DFT results

| crystal | symmetry | system | method | remark | result |
|---|---|---|---|---|---|
| Mn2Al9 | P21/c | - | r²SCAN | - | largest spin moment within a sphere 2.04 μB; mean spin splitting in the top 1 eV of filled states 0.065 eV; mean spin splitting in the bottom 1 eV of empty states 0.075 eV; largest spin polarisation of a current 39 %; best other order less best altermagnet 10 meV per magnetic atom |
| orthorhombic CdSiAsP | I2₁2₁2₁ | - | DD-r2SCANH with spin-orbit coupling | - | calculated band gap 1.91 eV |
| orthorhombic CdCs₂Te₂ | Ibam | - | r2SCAN+rVV10 | - | electron mass (along c) 0.23 m_e; electron mass (along a) 0.30 m_e; electron mass (along b) 0.31 m_e |
| Mn5Fe | Cmmm | - | r²SCAN | - | density 6.93 g/cm³ |
| C40 VSi2 | P6422 | dilute Ir solute | r²SCAN | it replaces V | heat of solution at saturation 0.88 eV; change of volume 0.5 Å³ per solute atom |
| BiMg2VO6 | Pnma | - | PBE0 | - | calculated least direct gap 5.42 eV |
| La2GdSbO7 | Imma | - | r²SCAN | - | quadrupole coupling size (Sb) 137 MHz; highest NQR line (Sb) 40.0 MHz |
| monoclinic TlLiNaKF₆ | P2₁ | - | r²SCAN | - | calculated least direct gap 4.11 eV |
| NbFeCoIr | Pmmm | - | r²SCAN | - | site moments (Nb) -0.43 μB; site moments (Fe) 2.53 μB; site moments (Co) 1.03 μB; site moments (Ir) 0.03 μB |
| monoclinic In₉Co₄La₁₁ | P2/m | - | r²SCAN | - | electrons per atom (filled shells, La 5d) 2.3; band centre from the Fermi level (filled shells, La 5d) -1.81 eV; electrons per atom (filled shells, La 4f) 0.2; band centre from the Fermi level (filled shells, La 4f) -1.11 eV; electrons per atom (filled shells, Co 3d) 7.8; band centre from the Fermi level (filled shells, Co 3d) -2.01 eV |
| monoclinic PbBiO₅N | Cm | - | r2SCAN+rVV10 | - | electrons per atom (filled shells, Bi 6p) 1.4; band centre from the valence band top (filled shells, Bi 6p) -3.39 eV; electrons per atom (filled shells, N 2p) 1.8; band centre from the valence band top (filled shells, N 2p) -8.81 eV; electrons per atom (filled shells, O 2p) 4.7; band centre from the valence band top (filled shells, O 2p) -3.45 eV |
| monoclinic Bi₂Sn₂Ba₃ | C2/m | - | r2SCAN+rVV10 | - | reflectance (450 nm) 42 %; reflectance (550 nm) 44 %; reflectance (633 nm) 41 %; reflectance (650 nm) 41 % |
| tetragonal Au₂Mg₂Sr | P4/mmm | - | r²SCAN | - | resistivity times mean free path along worst axis 12.6 ×10⁻¹⁶ Ω m² |
| Cr9Ru4 | R-3m | - | r²SCAN | - | mean Bader charge (Cr) 0.32 e; mean Bader charge (Ru) -0.71 e |
| K3ScP2 | Ibam | - | r2SCAN+rVV10 shifted to the HSE06 gap | - | calculated onset above band gap 0.54 eV; onset of direct absorption at 10 per μm 2.65 eV; direct absorption at 589 nm 0.011 per μm; efficiency of an ideal solar cell 0.5 μm thick by direct absorption 11.5 % |
| hexagonal SnPd₆Sb₂ | P6̄2m | - | r²SCAN | - | mean Bader charge (Pd) -0.28 e; mean Bader charge (Sn) 0.70 e; mean Bader charge (Sb) 0.48 e |
| MgMnV(PO4)2F2 | P-1 | - | r2SCAN+U | - | distance to the next valence band of its spin 0.97 eV |
| tetragonal Ru₃V₂Sc | P4/mmm | - | r2SCAN with spin–orbit coupling | - | orbital moments (spins along c, V) -0.003 μB; orbital moments (spins along a, V) -0.001 μB |
| CdHg2MgTe4 | I-4 | - | DFT-LDA | - | lowest optical phonon at the zone centre (negative if imaginary) 21.08 cm⁻¹ |
| tetragonal MnSc₂Ge₂ | P4/mbm | - | r²SCAN | - | largest spin moment within a sphere 3.73 μB; mean spin splitting in the top 1 eV of filled states 0.057 eV; mean spin splitting in the bottom 1 eV of empty states 0.044 eV; largest spin polarisation of a current 0.0 %; best other order less best altermagnet -0.1 meV per magnetic atom |
| rhombohedral Al₃GaO₆ | R3 | - | r2SCAN+U | - | static permittivity 11.0 |
| melt-quenched amorphous Mg/La-doped HfO₂ (19 cation % Mg and 5 cation % La) | - | - | r2SCAN+rVV10 | a learned potential made the glass; this method failed its lab check; its conductivities tend to be low | Allen-Feldman thermal conductivity at 300 K 0.836 W/(m K); thermal diffusivity at 300 K 0.327 mm²/s |
| Ba2ZnPuS5 | Cmc21 | - | r2SCAN+rVV10 | - | volume 25.8 Å³/atom |
| melt-quenched amorphous (Hf₀.₅₃Si₀.₄₇)O₂ | - | - | r2SCAN+rVV10 | a learned potential made the glass; this method failed its lab check; its conductivities tend to be low | Allen-Feldman thermal conductivity (600 K) 0.766 W/(m K) |